First-principles data

triclinic sodium lithium tungsten oxide Na₃LiW₂O₈ in P1
functional: HSE06
calculated minimum direct band gap: 5.51 eV